Computed values

At the r2SCAN+rVV10 level, MgAl$_{2}$Se$_{2}$S$_{2}$ (space group R-3m, rhombohedral) (at a temperature of 300 K) shows a frequency below which heat is carried in 100 nm grains (50%) of 91 cm-1 and a frequency below which heat is carried in 100 nm grains (90%) of 142 cm-1.
At the r²SCAN level, Y$_{4}$Ag$_{3}$Zn (space group Pmm2, orthorhombic) shows a plasma frequency of 2.66 eV, a rms Fermi velocity of 2.63 ×10⁵ m/s, a resistivity times mean free path of 20.7 ×10⁻¹⁶ Ω m², a lowest plasma frequency of 2.30 eV, a highest plasma frequency of 3.16 eV and a resistivity times mean free path along best axis of 16.5 ×10⁻¹⁶ Ω m².